1. monoclinic AuCuPb4Sn4 (C2): MACE-MPA-0 (machine-learned potential) unit cell volume 547.0 Å³, number of atoms in the cell 20
2. monoclinic LaScH2I4 (C2/m): PET-OMat-S+D3(BJ) (machine-learned potential) unit cell volume (32 atoms) 826.0 Å³
3. orthorhombic MgBe3C4N8 (I222): PET-OMat-S (machine-learned potential) unit cell volume (32 atoms) 338.8 Å³
4. KInSi (P-6m2): DFT-PBEsol unit cell volume 92.64 Å³, number of formula units Z 1
5. indium(III) phosphide (InP): DFT-PBE unit cell volume (Z = 4) 211.1 Å³, volume per atom 26.39 Å³
6. tetragonal Li2SrGeSe4 (I-42m): DFT-HSE06 unit cell volume (16 atoms) 387.2 Å³, volume per atom 24.20 Å³
7. monoclinic LiTlBr2Cl2 (Cm): HSE06+D3 unit cell volume 323.1 Å³, number of atoms in the cell 12, volume per atom 26.92 Å³
8. AuLaO2 (P63/mmc): MACE-MPA-0 (machine-learned potential) unit cell volume 156.7 Å³, number of atoms in the cell 8
9. monoclinic Mg2Pd2In3 (C2/m): DFT-PBEsol unit cell volume (14 atoms) 279.6 Å³
10. tetragonal Ag2CuSn2 (I4/mmm): HISS unit cell volume 203.1 Å³, number of atoms in the cell 10, volume per atom 20.31 Å³
11. cubic V12GeAs3 (Fm-3): PET-MAD-S 1.6 (machine-learned potential) unit cell volume (64 atoms) 839.5 Å³, volume per atom 13.12 Å³
12. orthorhombic CdZn4SSe4 (Imm2): PBEsol+U unit cell volume 443.4 Å³, number of formula units Z 2
13. Sc5Sb4Te (I4/m): r2SCAN+rVV10 unit cell volume (20 atoms) 502.6 Å³, volume per atom 25.13 Å³
14. BaPtO3 (Pm-3m): DFT-r2SCAN unit cell volume (Z = 1) 67.30 Å³
15. rhombohedral YNiSi2 (R-3m): DFT (LDA) unit cell volume (hexagonal axes) 189.3 Å³, number of atoms in the cell 12
16. monoclinic Ta2Nb3As5 (C2/m): MACE-MPA-0 (machine-learned potential) unit cell volume 371.9 Å³, number of formula units Z 2